[PET-OMAD-S (machine-learned potential)] InAlN₂ [#166]: volume of the unit cell (hexagonal axes) = 124.5 Å³, number of formula units Z = 3